r2SCAN+rVV10 predicts that C$_{14}$H$_{16}$Cu$_2$I$_2$N$_2$S in P-1 has a mean N Bader volume of 13.2 Å³, a mean H Bader volume of 6.8 Å³, a mean Cu Bader volume of 14.5 Å³, a mean C Bader volume of 10.1 Å³, a mean S Bader volume of 19.4 Å³ and a mean I Bader volume of 49.9 Å³. r2SCAN+U+rVV10 gives TlMnCl$_3$ (thallium manganese chloride) in Pnma a mean Tl Bader volume of 28.4 Å³, a mean Mn Bader volume of 11.4 Å³ and a mean Cl Bader volume of 27.8 Å³. r2SCAN meta-GGA gives OsScBaO$_6$ in P312 a mean Ba Bader volume of 26.0 Å³, a mean Sc Bader volume of 8.4 Å³, a mean Os Bader volume of 9.5 Å³ and a mean O Bader volume of 15.9 Å³. r2SCAN+rVV10 gives C$_{14}$H$_{11}$N$_2$NdO$_{11}$ in P-1 a mean N Bader volume of 12.8 Å³, a mean H Bader volume of 3.2 Å³, a mean Nd Bader volume of 15.8 Å³, a mean C Bader volume of 8.4 Å³ and a mean O Bader volume of 16.1 Å³. r2SCAN meta-GGA predicts that InBiSr$_2$O$_6$ in P2$_1$/c has a mean Sr Bader volume of 16.4 Å³, a mean Bi Bader volume of 12.3 Å³, a mean In Bader volume of 11.4 Å³ and a mean O Bader volume of 14.3 Å³. r2SCAN+rVV10 predicts that Rb2Hg2CdSe4 in C2/m has a mean Rb Bader volume of 28.0 Å³, a mean Hg Bader volume of 24.4 Å³, a mean Cd Bader volume of 19.6 Å³ and a mean Se Bader volume of 34.6 Å³. r2SCAN+rVV10 gives C$_4$H$_{12}$Cu$_3$N$_{20}$ in P-1 a mean Cu Bader volume of 9.7 Å³, a mean C Bader volume of 8.4 Å³, a mean N Bader volume of 13.0 Å³ and a mean H Bader volume of 6.0 Å³. r2SCAN meta-GGA gives Ca2Mn2C2N in C2/m a mean Ca Bader volume of 12.6 Å³, a mean Mn Bader volume of 10.0 Å³, a mean C Bader volume of 16.3 Å³ and a mean N Bader volume of 13.0 Å³. r2SCAN+rVV10 predicts that CaY4Te5 in I4/m has a mean Ca Bader volume of 14.1 Å³, a mean Y Bader volume of 17.4 Å³ and a mean Te Bader volume of 41.8 Å³. r2SCAN meta-GGA predicts that CrMo$_4$Nb$_3$ in P4/mmm has a mean Nb Bader volume of 14.8 Å³, a mean Mo Bader volume of 17.7 Å³ and a mean Cr Bader volume of 12.3 Å³. r2SCAN+U gives Cr$_2$Ca$_2$O$_7$ in C2/m a mean Ca Bader volume of 12.5 Å³, a mean Cr Bader volume of 7.6 Å³ and a mean O Bader volume of 17.0 Å³. r2SCAN meta-GGA predicts that GaAu$_4$Cu$_3$ in Pmma has a mean Cu Bader volume of 11.1 Å³, a mean Au Bader volume of 18.6 Å³ and a mean Ga Bader volume of 11.8 Å³. r2SCAN meta-GGA gives BaBe$_2$BO$_3$F$_3$ in P6$_3$ a mean Ba Bader volume of 24.6 Å³, a mean Be Bader volume of 1.3 Å³, a mean B Bader volume of 1.5 Å³, a mean O Bader volume of 14.6 Å³ and a mean F Bader volume of 15.0 Å³. r2SCAN meta-GGA predicts that ZrAuZn4 in P6/mmm has a mean Zr Bader volume of 14.8 Å³, a mean Au Bader volume of 22.0 Å³ and a mean Zn Bader volume of 14.8 Å³. r2SCAN meta-GGA gives PtYSi in Pnma a mean Y Bader volume of 14.3 Å³, a mean Pt Bader volume of 25.3 Å³ and a mean Si Bader volume of 16.2 Å³. r2SCAN meta-GGA predicts that Ba3Pb2BiO9 in P-1 has a mean Ba Bader volume of 23.6 Å³, a mean Pb Bader volume of 13.9 Å³, a mean Bi Bader volume of 13.3 Å³ and a mean O Bader volume of 14.3 Å³. r2SCAN meta-GGA gives Sc$_5$SbSe$_4$ in Immm a mean Sc Bader volume of 11.7 Å³, a mean Sb Bader volume of 35.7 Å³ and a mean Se Bader volume of 29.9 Å³. r2SCAN meta-GGA gives In$_2$TiMg$_5$ in Amm2 a mean Mg Bader volume of 9.4 Å³, a mean Ti Bader volume of 24.3 Å³ and a mean In Bader volume of 49.2 Å³. r2SCAN+U predicts that Pu$_2$Cs$_3$Cl$_9$ in R-3c has a mean Cs Bader volume of 40.0 Å³, a mean Pu Bader volume of 20.7 Å³ and a mean Cl Bader volume of 34.8 Å³. r2SCAN+U gives CuNiP2O7 in C2 a mean Cu Bader volume of 10.0 Å³, a mean Ni Bader volume of 9.1 Å³, a mean P Bader volume of 2.7 Å³ and a mean O Bader volume of 13.2 Å³. r2SCAN meta-GGA predicts that Pd$_2$RuNb in Pmma has a mean Nb Bader volume of 12.7 Å³, a mean Ru Bader volume of 16.9 Å³ and a mean Pd Bader volume of 15.5 Å³. r2SCAN meta-GGA predicts that La4Rh2Ag in Cc has a mean La Bader volume of 25.1 Å³, a mean Rh Bader volume of 30.5 Å³ and a mean Ag Bader volume of 30.6 Å³. r2SCAN meta-GGA predicts that Al$_3$InCu$_4$La$_2$ in P-4m2 has a mean La Bader volume of 22.5 Å³, a mean Cu Bader volume of 21.5 Å³, a mean In Bader volume of 22.5 Å³ and a mean Al Bader volume of 13.6 Å³. r2SCAN+rVV10 gives Na2BiAsSe4 in P2/m a mean Na Bader volume of 9.6 Å³, a mean Bi Bader volume of 22.8 Å³, a mean As Bader volume of 18.1 Å³ and a mean Se Bader volume of 34.2 Å³. r2SCAN+rVV10 predicts that C12H14AgN7O3 in C2/c has a mean Ag Bader volume of 20.9 Å³, a mean C Bader volume of 8.4 Å³, a mean O Bader volume of 16.3 Å³, a mean N Bader volume of 11.9 Å³ and a mean H Bader volume of 5.6 Å³. r2SCAN meta-GGA gives AuNbTiHf in P4mm a mean Hf Bader volume of 15.8 Å³, a mean Ti Bader volume of 12.0 Å³, a mean Nb Bader volume of 20.6 Å³ and a mean Au Bader volume of 24.6 Å³. r2SCAN meta-GGA predicts that Pt$_2$Ni$_5$V$_2$ in P-1 has a mean V Bader volume of 9.3 Å³, a mean Ni Bader volume of 11.2 Å³ and a mean Pt Bader volume of 16.9 Å³. r2SCAN meta-GGA gives YPaN2Se in I4mm a mean Y Bader volume of 14.3 Å³, a mean Pa Bader volume of 18.5 Å³, a mean N Bader volume of 12.9 Å³ and a mean Se Bader volume of 33.3 Å³. r2SCAN meta-GGA gives Ir$_2$Y$_3$Si$_4$ in C2/m a mean Y Bader volume of 15.1 Å³, a mean Ir Bader volume of 29.3 Å³ and a mean Si Bader volume of 18.3 Å³. r2SCAN meta-GGA predicts that Zn$_3$Ni$_2$La in P6/mmm has a mean La Bader volume of 21.6 Å³, a mean Ni Bader volume of 14.8 Å³ and a mean Zn Bader volume of 15.2 Å³. r2SCAN meta-GGA gives Mg$_4$P$_6$ON$_{12}$ in I-43m a mean Mg Bader volume of 5.7 Å³, a mean P Bader volume of 3.3 Å³, a mean O Bader volume of 25.8 Å³ and a mean N Bader volume of 16.4 Å³. r2SCAN meta-GGA predicts that GaIr$_2$Mg in P4/mmm has a mean Mg Bader volume of 4.8 Å³, a mean Ir Bader volume of 21.1 Å³ and a mean Ga Bader volume of 9.8 Å³.